- KO (space group C2/m, #12): PBEsol minimum optical phonon frequency ω_min at the Γ point (imaginary modes negative) 59.70 cm-1, average high-frequency dielectric constant 2.612, direction-averaged n(0) 1.616
- MgNbCu4 (space group F-43m, #216): optPBE-vdW minimum optical phonon frequency ω_min at the Γ point (imaginary modes negative) 81.51 cm-1
- Mg2AgAl (space group Pmmm, #47): r²SCAN resistivity–mean free path product along the worst axis 11.2 ×10⁻¹⁶ Ω m²
- FrLiTe (space group P4/nmm, #129): r²SCAN+rVV10 volume 36 Å³/atom
- Sr5CaAl2O8F2 (space group Fmm2, #42), holes in the valence band: r²SCAN + SOC thermoelectric power (TEP) at 900 K with doping of 1e+18 per cubic centimetre 791 μV/K, thermoelectric power (TEP) at 900 K with doping of 1e+19 per cubic centimetre 592 μV/K, thermoelectric power (TEP) at 900 K with doping of 1e+20 per cubic centimetre 394 μV/K, thermoelectric power (TEP) at 900 K with doping of 1e+21 per cubic centimetre 197 μV/K
- Ca2Cu3AgAl4 (space group P-4m2, #115): r²SCAN bulk modulus K 76 GPa
- CoIr7 (space group Fm-3m, #225): PBEsol+DMFT at 600 K with a fixed double counting magnetic-ion contribution to the states at the poorer edge of the DMFT gap (0 if there is no gap or a wide band sets it) 0.00 %
- Mn4NiPt5 (space group Pmmm, #47): r²SCAN electric field gradient (EFG) Vzz at nickel nuclei 7.78 ×10²¹ V/m², EFG asymmetry (Ni) 0.86, absolute value of the nuclear quadrupole coupling constant of nickel 30.5 MHz, frequency of the uppermost Ni NQR line 17.0 MHz